First-principles data

- Pb$_{3}$Zn$_{4}$Se$_{7}$ [Cm]: PBE0 unit-cell volume (Z = 2) 809.2 Å³
- Cs$_{2}$BeO$_{2}$ [P2$_{1}$/c]: HSE06 hybrid DFT conventional cell volume 466.2 Å³, number of formula units Z 4
- TaVO$_{5}$ [P4/nmm]: DFT (PBEsol) unit cell volume 182.7 Å³, number of formula units Z 2
- Gd$_{3}$ZrO [P-4m2]: MACE-MPA-0 (machine-learned potential) unit cell volume (5 atoms) 116.5 Å³
- MgZr$_{3}$P [Pm-3m]: DFT (PBEsol) cell volume 115.5 Å³, number of formula units Z 1
- MgNi$_{5}$As$_{2}$ [C2/m]: DFT (PBEsol) cell volume 208.2 Å³, number of formula units Z 2
- AgSc$_{31}$Se$_{32}$S$_{16}$ [P-1]: r2SCANh volume of the unit cell 1861 Å³, number of formula units Z 1
- Ca$_{4}$GeS$_{5}$ [I4]: HISS+SOC cell volume V 455.8 Å³, number of formula units Z 2
- InS [Fm-3m]: DFT (PBEsol) unit cell volume (Z = 4) 174.3 Å³
- NdCuO$_{3}$ [Pnma]: r2SCAN meta-GGA unit cell volume (Z = 4) 244.2 Å³
- NaLi$_{16}$Tl$_{15}$Zn$_{16}$S$_{32}$ [P1]: r2SCANh unit-cell volume (80 atoms) 1668 Å³
- Pb$_{3}$Fe$_{10}$SnO$_{20}$ [C2/m]: r2SCAN+U unit cell volume (Z = 2) 943.2 Å³, volume per atom 13.87 Å³